Computed values

Calculations on GdPaTe4 [Imm2] with r2SCAN+rVV10 yield a spin polarization of the current of -48 %.